KNa2AuO2 [Pnnm], at 300 K by r2SCAN => median mean free path (MFP) of heat-conducting phonons 13 nm, median group speed of heat-conducting phonon modes 1.8 km/s, τ_median of heat-conducting phonons 8.1 ps
V3Mo5 [P4/mmm] by PBEsol => DOS within ~0.4 eV of E_F 0.610 states/eV per atom
K2Cd2SSe2 [C2/m] by r2SCAN => average distance from the K site to its 2 nearest neighbors 3.121 Å
Ti4Rh2Pd3 [C2/m] by r2SCAN => mean atomic volume 15.1 Å³/atom
HfNi5 [Cmmm] by PBEsol => formation energy -0.30 eV atom⁻¹
MnFe4PdNi2 [Pmmm] by PBEsol+DMFT => theoretical energy gap 0.00 eV
SrCuSeF [P4/nmm] by r2SCAN => shear elastic modulus 29 GPa, Young's modulus (Y) 75 GPa
ordered chalcopyrite ZnSnP2, Na_Sn center, 1 out of 8 by HSE06 (remark: doubtful: it includes the strain energy of another functional's geometry) => ΔE_sub 2.17 eV